DFT results

formula, symmetry, case, functional, lowest zone-centre optic mode frequency (negative when imaginary) [cm⁻¹]
Ag1 Ti2, "I4/mmm, No. 139", uniaxially strained by -1.5% along [001], EAM (force field), 116.3
C1 La5 Se4, "I4, No. 79", -, SevenNet-0 (machine-learned potential), 57.05